First-principles data

Co1 Ni5 Pd1 Pt1 (P4/mmm, No. 123) / PBEsol+DMFT / largest paramagnetic-state d-shell local moment at long times 1.643 Bohr magnetons / largest instantaneous d-electron local moment 1.900 Bohr magnetons
D019 Fe3Sn, (0001) biaxial strain, ε = +2.4% / PBEsol+DMFT / largest paramagnetic-state d-shell local moment at long times 1.973 Bohr magnetons / largest instantaneous d-electron local moment 2.430 Bohr magnetons
Ta5VRhSb (Pmm2) / PBEsol+DMFT / largest paramagnetic-state d-shell local moment at long times 0.702 Bohr magnetons / largest instantaneous d-electron local moment 1.992 Bohr magnetons / ratio of the quasiparticle effective mass to the band mass 1.230
Al4 Cu1 Ni1 Rh6 (I4/mmm, No. 139), (001) biaxial strain, ε = -2.4% / PBEsol+DMFT / largest paramagnetic-state d-shell local moment at long times 0.727 Bohr magnetons / largest instantaneous d-electron local moment 1.147 Bohr magnetons